DFT results

- Cu4InGaAl2S8 (space group Amm2): LDA theoretical Eg 0.6 eV